Within the study of adsorption in HSE06+D4 (starting from r²SCAN's structures), a (012)-oriented MoTi3B4 surface (Pm) (remark: on one of two sides that nearly tie) is found to have an energy of adsorption of hydrogen from D4-corrected HSE06 of -1.24 eV.